At the DFT-r2SCAN level, orthorhombic FeSiB (space group Cmcm) shows a maximum local magnetic moment of 2.49 μ_B, a saturation magnetisation μ_0M_s of 0.96 T, an absolute spin polarisation at the Fermi level of 28 % and a min(E_non-FM) − E_FM of 86 meV per magnetic atom.

According to DFT (LDA), tetragonal PuNTe (space group P4/nmm) has a magnetic moment of 1.1 μ_B/atom.